Computed values

Compound; Symmetry; Method; Cell volume (Z = 2) [Å³]
N6 P3 Ti1; P21; r²SCAN+rVV10; 208.2